First-principles data

crystal & symmetry & case & method & remark & result \\
\hline
GdAuTe2 & P-421m & - & r²SCAN+rVV10 & - & magnitude of the Gd spin magnetic moment with spin-orbit coupling 6.99 μB \\
CrFe$_2$Ti & P4/mmm, tetragonal & - & PBEsol & - & compression modulus 225 GPa \\
CF$_4$ & Cmc2$_1$, orthorhombic & under 1 GPa & HSE06+BSE & - & binding energy of the lowest Q = 0 exciton 3.501 eV; excitation energy of the lowest-lying bright excitonic state 9.475 eV; refractive index at 589 nm including excitonic effects 1.362 \\
NdPd2Ge2 & I4/mmm & - & r2SCAN & - & ⟨q$_{Bader}$⟩(Nd) 1.63 e; ⟨q$_{Bader}$⟩(Pd) -0.60 e; ⟨q$_{Bader}$⟩(Ge) -0.22 e \\
K2LiLuSb2 & Ibam & - & r²SCAN+rVV10 & - & distance to the convex hull 11 meV/atom; cohesive energy 3.12 eV atom⁻¹; theoretical density 4.18 g/cm^3; formation energy with SOC -0.847 eV atom⁻¹ \\
Mg4In2Bi & I-42d & - & r2SCAN & - & principal component of the electric field gradient at the magnesium site 0.43 ×10²¹ V/m²; quadrupole asymmetry parameter for magnesium 0.14; unsigned quadrupole coupling constant (QCC) of Mg 2.07 MHz; highest zero-field quadrupole resonance frequency of the Mg nuclei 0.620 MHz; principal component of the electric field gradient at the indium site -4.94 ×10²¹ V/m²; quadrupole asymmetry parameter for indium 0.52 \\
RuHfCu$_2$S$_5$ & Pmn2$_1$, orthorhombic & - & r²SCAN+rVV10 & - & ΔE$_f$ -0.86 eV atom⁻¹ \\
Ga$_2$CoSc & Pnma, orthorhombic & - & r2SCAN & - & average volume of scandium atoms by Bader partitioning 11.4 Å^3; average volume of cobalt atoms by Bader partitioning 15.6 Å^3; average volume of gallium atoms by Bader partitioning 17.1 Å^3 \\
C6H7NO2S & Pc & F on O's site, site 2a at 0.65 0.28 0.61, in equilibrium with the phases into which the crystal would decompose & r²SCAN+rVV10 with HSE06 band edges & - & formation energy ΔE$_f$ with the Fermi level at the center of the bandgap 1.89 eV \\
RbYSe2 & R-3m & - & r²SCAN+rVV10 & - & shortest Y–Se distance 2.88 Å; shortest Rb–Se distance 3.40 Å \\
V$_2$AlO$_4$ & I4$_1$/amd, tetragonal & - & r²SCAN+U & - & theoretical density 4.53 g/cm^3; energy relative to the most stable decomposition products -46 meV/atom; electronic DOS g(E$_F$) 0.12 per eV per atom \\
Pd$_3$Mg$_2$Sc & P4/mmm, tetragonal & - & r2SCAN & - & shear modulus 24.0 GPa; Young's modulus (Y) 66.9 GPa; transverse contraction ratio 0.40; theoretical density 6.93 g/cm^3; bulk modulus 106 GPa; universal anisotropy index A^U 8.2 \\
hP12-WB$_2$ & P6$_3$/mmc, hexagonal & - & r2SCAN & metallic, and in good metals electrons carry most of the heat & electronic thermal conductivity from the Wiedemann–Franz law at 300 K 64 W m⁻¹ K⁻¹; Pugh's ductility index (B/G) 1.41; longitudinal elastic wave velocity (v$_l$) 7.26 km s⁻¹; transverse speed of sound 4.39 km s⁻¹; average elastic wave velocity v$_m$ 4.85 km s⁻¹; Debye temperature T$_D$ 690 K; minimum phonon thermal conductivity 2.0 W m⁻¹ K⁻¹ \\
Au$_6$Ca$_5$Ba & P2/m, monoclinic & - & r2SCAN & - & stiffness coefficient c$_{46}$ -0.1 GPa \\
Cd0.886Mg0.114Te & F-43m & random alloy & HSE06 & - & calculated E$_g$^SOC 1.50 eV; calculated bandgap bowing coefficient b 0.16 eV \\
Ca$_4$LiB$_3$N$_6$ & Im$\bar{3}$m, cubic & - & r2SCAN & - & shortest B–N distance 1.33 Å; shortest Li–N distance 2.21 Å; shortest Ca–N distance 2.54 Å \\
Ga$_3$NaFr$_2$F$_{12}$ & R$\bar{3}$m, rhombohedral & - & r2SCAN & - & ⟨q$_{Bader}$⟩(Fr) 0.96 e; ⟨q$_{Bader}$⟩(Na) 0.91 e; ⟨q$_{Bader}$⟩(Ga) 2.21 e; ⟨q$_{Bader}$⟩(F) -0.79 e \\
BaPtSi2 & R-3m & - & r2SCAN & - & volume 22.4 Å³/atom \\
Mg2PdAuAl & C2/c & - & WC & doubtful: it includes the strain energy of another functional's geometry & ΔE$_f$ -0.57 eV atom⁻¹ \\
AgBrCl$_6$ & P$\bar{1}$, triclinic & - & r²SCAN+rVV10 shifted to the HSE06 gap & - & long-wavelength refractive index 2.74; ε$_{inf}$ 7.53; Δn (long-wavelength limit) 1.703; birefringence (λ = 589 nm) 1.185; energy at which direct absorption first reaches 1 per micrometre 1.55 eV \\
Ta4BC & P2/m & - & r2SCAN & - & ρλ along the worst axis 15.6 ×10⁻¹⁶ Ω m² \\
FrHPo & Amm2, orthorhombic & - & r²SCAN+rVV10 & - & density of states at the Fermi level with spin-orbit coupling 0.56 per eV per atom \\
Al6P3As2Sb & P3m1 & - & r2SCAN & - & electron band mass 0.37 mₑ \\
(112) Zn$_2$AuMg surface & I4/mmm, tetragonal & - & r2SCAN & on (112), C next to Mg, H to Mg and Zn & r2SCAN E$_{act}$ for CH$_4$_ads dissociation 1.95 eV; DFT-r2SCAN reaction barrier for CH$_4$ dissociation starting from the free molecule and clean surface 1.878 eV; r2SCAN TS energy for CH$_4$ dissociation relative to the gas-phase molecule and clean surface 1.88 eV \\